formula  symmetry  case  theory  remark  result
O3SbTl  R-3  -  PBEsol, with HSE06's band energies  -  hole mobility weighted by the density-of-states effective mass to the power 3/2 19 cm²/Vs; μh ⊥ c (tetragonal, trigonal or hexagonal) 21 cm²/Vs
Cr3Se3Te  P63/m  -  DFT-r2SCAN  -  magnetization M 1.43 μ_B/atom
a-Ga40O60  -  Zr(Ga) center  DFT-HSE06  this method failed its lab check; a learned potential made the glass; only 2 of 6 sites gave a value  σ[ε(+1/-1)] over sites, level referenced to the VBM 0.13 eV
C16H15FO4  P-1  -  r2SCAN+rVV10  -  electron effective mass for density of states calculations 7.8 mₑ; conduction band effective density of states Nc at 300 K 5.5e+20 cm⁻³; energy offset of the second conduction band from the first 0.10 eV; hole DOS effective mass 16 mₑ; 300 K effective density of valence-band states NV 1.6e+21 cm⁻³; energy separation between the two highest valence bands 0.22 eV
AlGa2N4Sc  Pm  at 4 GPa  DFT-r2SCAN  doubtful  harmonic mean of the directional hole effective masses 1.120 mₑ
Cr2O3  R-3c  at 600 K  r2SCAN+U  -  κL 23 W/(m K); lattice thermal conductivity κ_pure of isotopically pure material 23 W/(m K); κL at 100 nm grain size 14 W/(m K); lattice component of thermal diffusivity 5.9 mm²/s; constant-volume heat capacity 3.88 MJ/(m³ K); heat-capacity-weighted anharmonic phonon linewidth as a percentage of frequency 1.1
PSb3Sn2Zn2  C2  -  DFT-HSE06  -  theoretical Eg^dir 0.64 eV; theoretical band gap with SOC 0.48 eV
AgCr4GaSe8  F-43m  -  DFT-r2SCAN  -  Ag magnetic moment -0.04 μ_B; Ga magnetic moment 0.03 μ_B; Cr magnetic moment 2.92 μ_B
orthorhombic CaO3Sn  -  Ta(Sn) center, 1 in 8  DFT-r2SCAN  -  a 5.713 Å; lattice parameter b 7.927 Å; length of lattice vector c 5.530 Å; average bond length at the dopant site (6 nearest neighbors) 1.995 Å; per-atom volume change ΔV/V0 1.233 %
AlInSe2  R3m  (11-20)-oriented surface, 5.6 Å film  HISS  -  theoretical electronic band gap 1.62 eV
AgGa2Hf  P4/mmm  -  DFT-r2SCAN  -  principal component of the electric field gradient at the hafnium site -0.25 ×10²¹ V/m²; Hf-site field-gradient asymmetry parameter 0.00; abs(CQ) for Hf 20.7 MHz; max. NQR freq. (Hf) 4.44 MHz; principal component of the electric field gradient at the silver site 5.60 ×10²¹ V/m²; Ag-site field-gradient asymmetry parameter 0.00
BIrPd  Fdd2  dilute O(B) center  DFT-r2SCAN  with a chemical potential of -0.81 eV for the replaced atom  solution energy E_sol (elemental solute reference) 1.96 eV